Calculated properties

Calculations on VCrPt4 [Pmmm] with PBEsol+SOC yield a net magnetic moment μ of 0.24 μB/atom.